Computed values

When BN (Fm-3m) is calculated with GGA-PBE, the volume of the unit cell (8 atoms) is 42.99 Å³.